crystal & space group & method & result \\
\hline
TiMo$_2$Ga & P4/mmm & DFT-r2SCAN & conventional cell volume (4 atoms) 61.28 Å³; volume per atom 15.32 Å³ \\
PbSnSeS & C2/m & DFT-PBEsol & conventional cell volume (Z = 4) 414.9 Å³ \\
Cd$_4$Bi$_6$ICl & C2 & DFT-r2SCAN & conventional cell volume (24 atoms) 862.9 Å³ \\
LaPdSb & P6$_3$/mmc & r2SCAN+rVV10 & conventional cell volume (Z = 4) 302.4 Å³ \\
CuGe2As3 & Cm & DFT-HSE06 & conventional cell volume 265.2 Å³; number of formula units Z 2 \\
HfPbO4 & I41md & DFT-PBEsol & conventional cell volume (24 atoms) 319.0 Å³ \\
Mg$_2$ScSn & P4/mmm & DFT-HSE06 & conventional cell volume (4 atoms) 86.78 Å³; volume per atom 21.69 Å³ \\
rutile-type CaBr2 & P42/mnm & optPBE-vdW & conventional cell volume 205.3 Å³; number of formula units Z 2 \\
Ru$_3$Ir$_4$Co & Amm2 & DFT-PBEsol & conventional cell volume (16 atoms) 213.1 Å³; volume per atom 13.32 Å³ \\
CaMgO2 & P4/mmm & rigid-ion Morse (force field) & conventional cell volume (Z = 1) 47.89 Å³ \\
PbHfCl6 & C2/c & r2SCAN+rVV10 & conventional cell volume (Z = 4) 867.5 Å³ \\
AgAl$_4$Si & I4$_1$/amd & DFT-r2SCAN & conventional cell volume (24 atoms) 438.5 Å³ \\